Simulation summary

[DFT (r2SCAN)] NiRhSn2 in P-3m1: ΔE_hull = 22 meV/atom, atomization energy per atom = 4.49 eV/atom, density of states at the Fermi level = 0.43 per eV per atom, bare linear specific-heat coefficient γb = 4.08 mJ/(mol K²), ρ_calc = 9.16 g cm⁻³, formation enthalpy with spin-orbit coupling = -0.334 eV/atom
[DFT (r2SCAN)] ScPd₂Cu in P4/mmm: ΔE_hull = 4 meV/atom, atomization energy per atom = 4.74 eV/atom, density of states at the Fermi level = 0.25 per eV per atom, bare linear specific-heat coefficient γb = 2.32 mJ/(mol K²), ρ_calc = 8.92 g cm⁻³
[DFT (r2SCAN)] RhSn₄S₈ in R3̄m: ΔE_hull = 56 meV/atom, atomization energy per atom = 3.71 eV/atom, density of states at the Fermi level = 0.25 per eV per atom, bare linear specific-heat coefficient γb = 7.5 mJ/(mol K²), ρ_calc = 4.79 g cm⁻³, formation enthalpy with spin-orbit coupling = -0.466 eV/atom
[DFT (r2SCAN)] Mg₂Cu₆As₅ in I4/mmm: ΔE_hull = 160 meV/atom, atomization energy per atom = 3.23 eV/atom, density of states at the Fermi level = 0.30 per eV per atom, bare linear specific-heat coefficient γb = 9.1 mJ/(mol K²), ρ_calc = 6.24 g cm⁻³
[DFT (r2SCAN)] NbNi₆Ga in P6̄m2: ΔE_hull = 75 meV/atom, atomization energy per atom = 4.88 eV/atom, density of states at the Fermi level = 0.44 per eV per atom, bare linear specific-heat coefficient γb = 8.24 mJ/(mol K²), ρ_calc = 9.25 g cm⁻³
[DFT (r2SCAN)] ScV₂Ni₉ in P4/mmm: ΔE_hull = 34 meV/atom, atomization energy per atom = 4.85 eV/atom, density of states at the Fermi level = 0.77 per eV per atom, bare linear specific-heat coefficient γb = 21.8 mJ/(mol K²), ρ_calc = 8.21 g cm⁻³
[DFT (r2SCAN)] NbVW₂ in Immm: ΔE_hull = 45 meV/atom, atomization energy per atom = 6.80 eV/atom, density of states at the Fermi level = 0.79 per eV per atom, bare linear specific-heat coefficient γb = 7.40 mJ/(mol K²), ρ_calc = 13.53 g cm⁻³, formation enthalpy with spin-orbit coupling = -0.027 eV/atom
[DFT (r2SCAN)] Ba₆PdPtAu₂ in R3: ΔE_hull = 33 meV/atom, atomization energy per atom = 3.52 eV/atom, density of states at the Fermi level = 0.47 per eV per atom, bare linear specific-heat coefficient γb = 11.0 mJ/(mol K²), ρ_calc = 6.04 g cm⁻³, formation enthalpy with spin-orbit coupling = -0.613 eV/atom
[DFT (r2SCAN)] RuPd₂Al₃ in P4/mmm: ΔE_hull = 28 meV/atom, atomization energy per atom = 5.09 eV/atom, density of states at the Fermi level = 0.26 per eV per atom, bare linear specific-heat coefficient γb = 3.66 mJ/(mol K²), ρ_calc = 7.91 g cm⁻³
[DFT (r2SCAN)] Ca₂RuPdSn₄ in Amm2: ΔE_hull = 5 meV/atom, atomization energy per atom = 4.02 eV/atom, density of states at the Fermi level = 0.39 per eV per atom, bare linear specific-heat coefficient γb = 7.36 mJ/(mol K²), ρ_calc = 7.01 g cm⁻³, formation enthalpy with spin-orbit coupling = -0.563 eV/atom
[r2SCAN+rVV10] K₄Y₃MnTe₈ in R3̄m: ΔE_hull = 53 meV/atom, atomization energy per atom = 3.92 eV/atom, density of states at the Fermi level = 0.23 per eV per atom, bare linear specific-heat coefficient γb = 8.6 mJ/(mol K²), ρ_calc = 4.58 g cm⁻³, formation enthalpy with spin-orbit coupling = -1.403 eV/atom
[r2SCAN+rVV10] Ba₈Rh₂Ir in C2/m: ΔE_hull = 54 meV/atom, atomization energy per atom = 3.52 eV/atom, density of states at the Fermi level = 0.68 per eV per atom, bare linear specific-heat coefficient γb = 17.5 mJ/(mol K²), ρ_calc = 5.16 g cm⁻³, formation enthalpy with spin-orbit coupling = -0.136 eV/atom
[r2SCAN+rVV10] HgSn3SbAs in P21/m: ΔE_hull = 69 meV/atom, atomization energy per atom = 2.80 eV/atom, density of states at the Fermi level = 0.40 per eV per atom, bare linear specific-heat coefficient γb = 5.64 mJ/(mol K²), ρ_calc = 7.90 g cm⁻³, formation enthalpy with spin-orbit coupling = 0.025 eV/atom
[DFT (r2SCAN)] CaPtGa in P6₃/mmc: ΔE_hull = 59 meV/atom, atomization energy per atom = 4.46 eV/atom, density of states at the Fermi level = 0.60 per eV per atom, bare linear specific-heat coefficient γb = 4.29 mJ/(mol K²), ρ_calc = 8.02 g cm⁻³, formation enthalpy with spin-orbit coupling = -0.912 eV/atom
[DFT (r2SCAN)] FeCo3 in Pnma: ΔE_hull = 134 meV/atom, atomization energy per atom = 4.69 eV/atom, density of states at the Fermi level = 0.92 per eV per atom, bare linear specific-heat coefficient γb = 8.64 mJ/(mol K²), ρ_calc = 8.73 g cm⁻³
[DFT (r2SCAN)] Ba₂Zn₃Si in Fmmm: ΔE_hull = 43 meV/atom, atomization energy per atom = 2.51 eV/atom, density of states at the Fermi level = 0.40 per eV per atom, bare linear specific-heat coefficient γb = 5.58 mJ/(mol K²), ρ_calc = 4.99 g cm⁻³
[r2SCAN+rVV10] CsPd₂Bi in Pmmn: ΔE_hull = 35 meV/atom, atomization energy per atom = 3.37 eV/atom, density of states at the Fermi level = 0.56 per eV per atom, bare linear specific-heat coefficient γb = 5.24 mJ/(mol K²), ρ_calc = 7.68 g cm⁻³, formation enthalpy with spin-orbit coupling = -0.293 eV/atom
[DFT (r2SCAN)] Ag₄Au₅In in P4/mmm: ΔE_hull = 46 meV/atom, atomization energy per atom = 3.17 eV/atom, density of states at the Fermi level = 0.32 per eV per atom, bare linear specific-heat coefficient γb = 7.4 mJ/(mol K²), ρ_calc = 14.07 g cm⁻³, formation enthalpy with spin-orbit coupling = -0.068 eV/atom
[DFT (r2SCAN)] La₂Rh₂Sn in P4/mbm: ΔE_hull = 47 meV/atom, atomization energy per atom = 5.24 eV/atom, density of states at the Fermi level = 0.56 per eV per atom, bare linear specific-heat coefficient γb = 6.60 mJ/(mol K²), ρ_calc = 8.60 g cm⁻³, formation enthalpy with spin-orbit coupling = -0.838 eV/atom
[DFT (r2SCAN)] CaMg13 in Fm-3c: ΔE_hull = 57 meV/atom, atomization energy per atom = 1.71 eV/atom, density of states at the Fermi level = 0.28 per eV per atom, bare linear specific-heat coefficient γb = 9.2 mJ/(mol K²), ρ_calc = 1.67 g cm⁻³
[DFT (r2SCAN)] ScTiRh₂ in P4/mmm: ΔE_hull = 47 meV/atom, atomization energy per atom = 5.80 eV/atom, density of states at the Fermi level = 0.93 per eV per atom, bare linear specific-heat coefficient γb = 8.72 mJ/(mol K²), ρ_calc = 7.94 g cm⁻³
[DFT (r2SCAN)] Dy₅Si₃C in P6₃/mcm: ΔE_hull = 45 meV/atom, density of states at the Fermi level = 0.73 per eV per atom, bare linear specific-heat coefficient γb = 15.48 mJ/(mol K²), ρ_calc = 7.62 g cm⁻³
[DFT (r2SCAN)] La₂Ni₃PtSn₄ in P4̄m2: ΔE_hull = 18 meV/atom, atomization energy per atom = 4.72 eV/atom, density of states at the Fermi level = 0.61 per eV per atom, bare linear specific-heat coefficient γb = 14.4 mJ/(mol K²), ρ_calc = 8.93 g cm⁻³, formation enthalpy with spin-orbit coupling = -0.663 eV/atom
[DFT (r2SCAN)] Fe₁₄CoGe in Cmmm: ΔE_hull = 14 meV/atom, atomization energy per atom = 4.67 eV/atom, density of states at the Fermi level = 0.49 per eV per atom, bare linear specific-heat coefficient γb = 18.4 mJ/(mol K²), ρ_calc = 8.04 g cm⁻³
[DFT (r2SCAN)] AgZn11Ga17 in Cm: ΔE_hull = 104 meV/atom, atomization energy per atom = 2.22 eV/atom, density of states at the Fermi level = 0.30 per eV per atom, bare linear specific-heat coefficient γb = 20.6 mJ/(mol K²), ρ_calc = 6.87 g cm⁻³
[DFT (r2SCAN)] Ca₂AuGeSi₂ in Fmmm: ΔE_hull = 0.0 meV/atom, atomization energy per atom = 4.15 eV/atom, density of states at the Fermi level = 0.12 per eV per atom, bare linear specific-heat coefficient γb = 1.68 mJ/(mol K²), ρ_calc = 5.19 g cm⁻³, formation enthalpy with spin-orbit coupling = -0.696 eV/atom
[DFT (r2SCAN)] Mg₂AgAl₃ in P6₃/mmc: ΔE_hull = 8 meV/atom, atomization energy per atom = 2.93 eV/atom, density of states at the Fermi level = 0.36 per eV per atom, bare linear specific-heat coefficient γb = 5.04 mJ/(mol K²), ρ_calc = 3.64 g cm⁻³
[DFT (r2SCAN)] CaLa₂Zn₈ in Immm: ΔE_hull = 40 meV/atom, atomization energy per atom = 2.30 eV/atom, density of states at the Fermi level = 0.59 per eV per atom, bare linear specific-heat coefficient γb = 15.2 mJ/(mol K²), ρ_calc = 6.07 g cm⁻³
[DFT (r2SCAN)] FeCo₅ in P1̄: ΔE_hull = 17 meV/atom, atomization energy per atom = 4.77 eV/atom, density of states at the Fermi level = 0.81 per eV per atom, bare linear specific-heat coefficient γb = 11.46 mJ/(mol K²), ρ_calc = 8.73 g cm⁻³
[DFT (r2SCAN)] SrIn₃ in P6₃/mmc: ΔE_hull = 57 meV/atom, atomization energy per atom = 2.68 eV/atom, density of states at the Fermi level = 0.57 per eV per atom, bare linear specific-heat coefficient γb = 5.40 mJ/(mol K²), ρ_calc = 6.20 g cm⁻³
[DFT (r2SCAN)] BaPd₃Ga₂ in P6/mmm: ΔE_hull = 0.0 meV/atom, atomization energy per atom = 4.11 eV/atom, density of states at the Fermi level = 0.22 per eV per atom, bare linear specific-heat coefficient γb = 3.18 mJ/(mol K²), ρ_calc = 8.56 g cm⁻³
[DFT (r2SCAN)] Sr₂GaSn₃ in Pmm2: ΔE_hull = 111 meV/atom, atomization energy per atom = 3.21 eV/atom, density of states at the Fermi level = 0.37 per eV per atom, bare linear specific-heat coefficient γb = 5.28 mJ/(mol K²), ρ_calc = 5.30 g cm⁻³, formation enthalpy with spin-orbit coupling = -0.509 eV/atom